Computed values

La2CoSi (P2_1/m, monoclinic) by r2SCAN => plasma energy ħω_p 1.59 eV, v_F,rms 1.78 ×10⁵ m/s, ρλ 38.4 ×10⁻¹⁶ Ω m², minimum unscreened plasma frequency 0.98 eV, largest principal value of ω_p 2.15 eV, best-axis ρλ 21.9 ×10⁻¹⁶ Ω m²
Y2NiIr4Ge3 (P-4m2) by r2SCAN => plasma energy ħω_p 2.78 eV, v_F,rms 3.27 ×10⁵ m/s, ρλ 22.0 ×10⁻¹⁶ Ω m², minimum unscreened plasma frequency 1.53 eV, largest principal value of ω_p 3.23 eV, best-axis ρλ 16.4 ×10⁻¹⁶ Ω m²